{"compound": "Ir2Co4AlGa5", "space_group": "I4/mmm", "method": "SevenNet-l3i5 (machine-learned potential)", "cell volume V [Å³]": 304.7, "number of atoms in the cell": 24}